tetragonal CaPbTe2 (space group P4/mmm, tetragonal) by PET-MAD-S 1.6 (machine-learned potential) => volume of the conventional unit cell (Z = 1) 135.0 Å³
In3GaP2Sb2 (space group R3m) by DFT-r2SCAN => volume of the conventional unit cell (hexagonal axes) 689.6 Å³, number of formula units Z 3
tetragonal yttrium tetraboride (space group P4/mbm, tetragonal) by vdW-DF2 => volume of the conventional unit cell 208.4 Å³, number of formula units Z 4
monoclinic RuBiAs (space group P2_1/c, monoclinic) by SevenNet-0 (machine-learned potential) => volume of the conventional unit cell 259.3 Å³, number of atoms in the cell 12
Be3Sb2 (space group P-3m1) by rSCAN => volume of the conventional unit cell 86.17 Å³, number of atoms in the cell 5
monoclinic TaWMo2 (space group C2/m, monoclinic) by DFT-PBEsol => volume of the conventional unit cell 127.3 Å³, number of formula units Z 2
Mg2Cd4SeTe5 (space group P3m1) by DFT-HSE06 => volume of the conventional unit cell (Z = 1) 403.7 Å³
MgInAsTe (space group P3m1) by r2SCAN+rVV10 => volume of the conventional unit cell (Z = 1) 122.2 Å³